Calculated properties

According to DFT-r2SCAN, TiNi4Rh (space group P6/mmm) has a shortest Ni–Ni distance of 2.34 Å and a Ti–Rh nearest-neighbor distance of 2.49 Å.

At the DFT-PBEsol level, Pb substituting for Lu in zircon-type LuVO4 (space group I41/amd) (1 in 6) shows a lattice parameter along the a axis of 7.039 Å, a c-axis lattice parameter of 6.223 Å, an average distance from the dopant site to its 8 nearest neighbors of 2.405 Å and a relative change in volume per atom of 1.702 %.

At the DFT-r2SCAN level, the (001) surface of HfZr4O (space group C2/c) shows a surface energy of 2.07 J m-2.

According to DFT-r2SCAN, Ba2 O6 Sn1 Zr1 (space group Fm-3m, #225) has a highest Γ-point phonon frequency of the simulation cell of 776.1 cm⁻¹.

According to DFT-r2SCAN, As2 Rh4 Sr1 (space group P4_2/mnm, #136) has an absorption cross section per particle volume (C_abs/V) for a small sphere immersed in water, 400 to 700 nm of 18 μm²/μm³ and an absorption cross section per particle volume (C_abs/V) for a small sphere immersed in water, 700 to 1350 nm of 3.9 μm²/μm³.

According to DFT-r2SCAN, Mn2 Mo1 P12 (space group C2/c, #15) (at 300 K) has a 50% quantile of the κL-weighted phonon frequency distribution of 114 cm⁻¹ and a 90% quantile of the κL-weighted phonon frequency distribution of 207 cm⁻¹.

According to DFT-r2SCAN, Sc5Pt9Ge7 (space group P-6) has a Sc 3d electron count per atom (filled states) of 1.8, an EF-referenced center of mass of the occupied Sc 3d partial DOS of -2.42 eV, a Pt 5d electron count per atom (filled states) of 9.0, an EF-referenced center of mass of the occupied Pt 5d partial DOS of -4.05 eV, a Ge 4s electron count per atom (filled states) of 1.4 and an EF-referenced center of mass of the occupied Ge 4s partial DOS of -9.77 eV.

According to r2SCAN+rVV10, Ce1 S6 Yb3 (space group P2_1/m, #11) has a μ0M of 0.10 T and a spin polarisation P(EF) of -98 %.

According to DFT (LDA), H1 Mg2 N1 (space group R-3m, #166) has a calculated minimum vertical band gap of 1.713 eV.

At the DFT-r2SCAN level, YbBO2(OH) (space group P21/c) shows an interband imaginary permittivity ε″ at 0.5 eV of 2.1, an interband imaginary permittivity ε″ at 0.75 eV of 0.98, an interband imaginary permittivity ε″ at 1 eV of 0.57, an interband imaginary permittivity ε″ at 1.25 eV of 0.48, an interband imaginary permittivity ε″ at 1.5 eV of 1.6 and an interband imaginary permittivity ε″ at 2 eV of 2.0.

According to r2SCAN+rVV10 with HSE06 band edges, the YOF (0001) (R-3m)/PbS (111) (Fm-3m) heterointerface has an Ev(YOF) - Ev(PbS) of -3.80 eV.

At the DFT-PBEsol level, tetragonal YNbO4 (space group I41/a) (+1.5% uniaxial strain along [001]) (remark: without LO-TO splitting) shows an ω_max(Γ) of 787 cm⁻¹. When unstrained YNbO4 (M fergusonite (monoclinic), C2/c) is measured, the highest zone-centre phonon is 815 cm⁻¹ (powder, Raman-active modes only, Raman spectroscopy).